Computed values

| crystal | symmetry | functional | result |
|---|---|---|---|
| AlGa2P2Sb | Cm | hybrid DFT (HSE06) | conventional cell volume 275.7 Å³; number of atoms in the cell 12 |
| SiO₂ | No. 15 | DFT (r2SCAN) | conventional cell volume (24 atoms) 347.3 Å³ |
| ZnHgAsBr | No. 51 | DFT (r2SCAN) | conventional cell volume 455.4 Å³; number of atoms in the cell 16 |
| Sr4Pd8Bi3Sb | Fmm2 | PET-OMat-S (machine-learned potential) | conventional cell volume (64 atoms) 1602 Å³ |
| Sn₃Pt₃Zr₂Hf | No. 38 | PET-OMAD-S (machine-learned potential) | conventional cell volume 348.0 Å³; number of atoms in the cell 18 |
| W₃Ta₂N₅ | No. 187 | hybrid DFT (HSE06) | conventional cell volume (10 atoms) 102.9 Å³ |
| half-Heusler RuZrSb | - | DFT (r2SCAN) | conventional cell volume 251.8 Å³; number of formula units Z 4; volume per atom 20.98 Å³ |
| marcasite FeS₂ | No. 58 | SevenNet-l3i5 (machine-learned potential) | conventional cell volume (Z = 2) 81.50 Å³ |
| Hg7Cd24InSe32 | P-43m | r²SCAN+rVV10 | conventional cell volume (Z = 1) 1837 Å³ |
| VGdO₄ | No. 141 | DFT (PBEsol) | conventional cell volume (24 atoms) 325.0 Å³ |
| AlGaB₂As₄ | No. 38 | OFR2 | conventional cell volume 287.5 Å³; number of atoms in the cell 16; volume per atom 17.97 Å³ |
| Zn₃Co₁₃ | No. 38 | DFT (r2SCAN) | conventional cell volume 364.5 Å³; number of atoms in the cell 32; volume per atom 11.39 Å³ |
| pyrochlore La2Hf2O7 | Fd-3m | PBE0 | conventional cell volume (88 atoms) 1248 Å³ |
| InTi₄AsN₂ | No. 187 | DFT (r2SCAN) | conventional cell volume (Z = 1) 109.0 Å³ |
| Al₃Ga₃N₄Sb₂ | No. 156 | r²SCAN-L | conventional cell volume 194.3 Å³; number of formula units Z 1 |
| In₆Hf₁₀N | No. 162 | PET-OMat-S (machine-learned potential) | conventional cell volume 354.6 Å³; number of formula units Z 1 |